Calculated properties

Within Boltzmann transport at a constant relaxation time (r2SCAN's bands fitted to HSE06's, with spin-orbit coupling), tetragonal chromium disilicide (CrSi₂) (I4/mmm) is found to have a p-type power factor maximised over carrier concentration at 600 K for a 10 fs scattering time of 21.1 μW/(cm K²), a peak thermoelectric power factor (PF) for holes along the most favourable axis at 600 K with a constant relaxation time of 10 fs of 31.1 μW/(cm K²), a thermopower of the undoped material at 600 K of -5 μV/K, an electron conductivity effective mass m*_c (n = 10²⁰ cm⁻³, T = 600 K) of 0.27 m_e, a S (n-type, 10²⁰ cm⁻³, 600 K, constant τ) of -83 μV/K and a p-type conductivity mass at 600 K and a doping level of 10²⁰ cm⁻³ of 0.52 m_e.